{"compound": "monoclinic Nb2NiAs", "space_group": "No. 11", "method": "PBEsol", "volume of the conventional unit cell [Å³]": 120.7, "number of atoms in the cell": 8}